potassium cobalt oxide K3Co4O8 (space group P4mm) by r2SCAN+U => total spin moment 0.17 μB per formula unit
Ba2FeMoO6 (space group P4/mmm) by DFT-PBEsol => total spin moment 3.74 μB per formula unit
Cl2 Na1 O2 Os1 (space group Amm2) by DFT-r2SCAN (remark: the magnetic order is undecided) => total spin moment 0.2 μB per formula unit
Ag16ZnIn15Se16S15At (space group P1) by HSEsol => total spin moment 0.00 μB per formula unit